- Sn4InAg3Ba2 (P-4m2, tetragonal): DFT-r2SCAN average Bader charge of Ba 1.28 e, average Bader charge of Ag -0.49 e, average Bader charge of In 0.05 e, average Bader charge of Sn -0.28 e
- HfTiN (P3m1), (11-20) surface, 12.4 Å film: DFT-r2SCAN mean distance to the closest neighbouring atom 2.092 Å, geometric slab thickness excluding atomic radii 10.98 Å, shortest nearest-neighbor distance 1.936 Å